crystal  space group  theory  density ρ [g/cm^3]  cohesion energy [eV/atom]  density of states at the Fermi level [per eV per atom]
NiNbLa₆  P6₃/mmc, hexagonal  DFT-r2SCAN  6.70  4.22  1.08